Calculations on MgCu4O5 (R-3m, rhombohedral) with WC yield a magnetic moment per formula unit of 0.00 μB.
Calculations on TiTa2C (Cmmm, orthorhombic) with r2SCAN yield a total magnetic moment of 0.00 μB per formula unit.
With r2SCAN, we obtain for Ba4HgSi (P21/m, monoclinic) a total magnetic moment of 0.00 μB per formula unit.
With r2SCAN, we obtain for YMoGa (P4/nmm, tetragonal) (remark: another spin order may be lower) a magnetic moment of 0.65 μB/formula unit.
With r2SCAN, we obtain for RhAuZn2 (P4/mmm, tetragonal) a total spin moment of 0.00 μB per formula unit.
Calculations on BaBiTeS2 (P21/m, monoclinic) with r²SCAN+rVV10 yield a total spin moment of 0.00 μB/formula unit.
Calculations on Cu2Al2Se3S (C2) with r²SCANh yield a net magnetic moment of 0.00 μB per formula unit.
With PBE, we obtain for PrPt3Si (P4mm) (remark: 4f moments left out) a magnetic moment of 0.00 μB/formula unit.
Calculations on Fe5PtNi4 (P4/mmm, tetragonal) with PBEsol (remark: another spin order may be lower) yield a magnetic moment per formula unit of 16.06 μB.
Calculations on YMnRhGe2 (I-4m2, tetragonal) with r2SCAN yield a total magnetic moment per formula unit of 0.00 μB.
Calculations on FeNi2HgN (P4/mmm, tetragonal) with HSE06 (remark: doubtful; another spin order may be lower) yield a total magnetic moment of 2.18 μB per formula unit.
Calculations on LiPtIn4 (I4/mcm) with r²SCAN+rVV10 yield a magnetic moment per formula unit of 0.00 μB.
With LDA, we obtain for Na2MnO2 (P-3m1, trigonal) (remark: another spin order may be lower) a total magnetic moment per formula unit of 4.14 μB.
Calculations on AlSiSe3 (P-31m) with r²SCAN+rVV10 yield a total spin moment of 0.00 μB per formula unit.
Calculations on MnHfNb2O8 (P2, monoclinic) with PBE+U yield a magnetic moment of 0.00 μB/formula unit.
With r2SCAN, we obtain for Li3La2P3 (R-3m) a magnetic moment per formula unit of 0.00 μB.